Simulation summary

CSe2 (Cmce, #64) (at 4.5 GPa) was studied in DFT-LDA, where its minimum optical phonon frequency ω_min at the Γ point (imaginary modes negative) equals 60.08 cm^-1.
Within PBEsol+D3, ordered Ba0.5Sr0.5O2 (Cmmm, #65) is found to have a minimum optical phonon frequency ω_min at the Γ point (imaginary modes negative) of -122.4 cm^-1.
MgCd2HgTe4 (P-42m) (at 2 GPa) was studied in GGA-PBEsol, where its minimum optical phonon frequency ω_min at the Γ point (imaginary modes negative) equals 16.61 cm^-1.
Within PET-OMat-S (machine-learned potential), Pb2Fe2OS2F2 (I4/mmm, #139) ((001) biaxial strain, ε = -3%) is found to have a minimum optical phonon frequency ω_min at the Γ point (imaginary modes negative) of 42.23 cm^-1.
Within PET-OMat-S+D3(BJ) (machine-learned potential), GaNbO4 (I-4m2) is found to have a minimum optical phonon frequency ω_min at the Γ point (imaginary modes negative) of 124.7 cm^-1, a Tr(κL)/3 at 300 K of 4.938 W/m·K, a phonon thermal conductivity κph in the plane normal to c at 300 K of 6.473 W/m·K, a c-axis phonon thermal conductivity κph at T = 300 K of 1.868 W/m·K and an isotopically pure lattice thermal conductivity κ_pure at 300 K, averaged over x, y and z of 4.942 W/m·K.
ordered LiMg0.5Zn0.5H3 (R3, #146) (at 3 GPa) was studied in r²SCAN, where its minimum optical phonon frequency ω_min at the Γ point (imaginary modes negative) equals 158.0 cm^-1, its one-third of the trace of the high-frequency dielectric tensor equals 4.409, its mean long-wavelength refractive index equals 2.100 and its optical birefringence (extraordinary minus ordinary) equals 0.030.
Within GGA-PBEsol, Li2AgSbS4 (I-42m, #121) (keeping the Li2AgAsS4 lattice) is found to have a minimum optical phonon frequency ω_min at the Γ point (imaginary modes negative) of 34.21 cm^-1, a one-third of the trace of the high-frequency dielectric tensor of 6.897 and a mean long-wavelength refractive index of 2.626.
Within r2SCAN+D4, BaCaCO3F2 (P63/mmc, #194) is found to have a minimum optical phonon frequency ω_min at the Γ point (imaginary modes negative) of 66.90 cm^-1, a one-third of the trace of the high-frequency dielectric tensor of 2.697, a mean long-wavelength refractive index of 1.642 and an optical birefringence (extraordinary minus ordinary) of -0.090.